Calculated properties

Within HSE06+D3, Al4SnSb2Te (I-42m) is found to have a volume of the conventional unit cell of 456.6 Å³ and a number of formula units Z of 2.

Within DFT (PBEsol), Ga3N2As (R3) is found to have a volume of the conventional unit cell (hexagonal axes, Z = 6) of 527.3 Å³.